First-principles data

According to r2SCAN+U+rVV10, K3NaFeCl6 (space group C2/c, no. 15) (remark: elastically unstable) has a ρ of 2.43 g/cm^3. Experiment gives K3NaFeCl6 (rinneite, R-3c) a density of 2.3 g/cm³.
According to r2SCAN+rVV10 with HSE06 band edges, interstitial Se (Se_i) in Ba2SeS (space group R-3m, no. 166) (in the growth that favours it most) has a formation energy (charge +2, Fermi level at VBM) of 0.38 eV.